Task: estimate the DFT-PBEsol result for CsYHgSe3 (Cmcm) (+1.5% uniaxial strain along [010]).
Answer: hole mass (harmonic mean over directions) 0.394 m_e, energy relative to the unstrained cell 0.557 meV/atom and uniaxial stress, positive in tension 0.422 GPa